Calculated properties

Q: What does PET-OMat-S (machine-learned potential) give for Pd5Rh (space group No. 65)?
A: The conventional cell volume (12 atoms) is 181.1 Å³.

Task: estimate the DFT-PBEsol result for BLaRh2Zn2 (space group No. 123).
Answer: unit cell volume (Z = 1) 95.98 Å³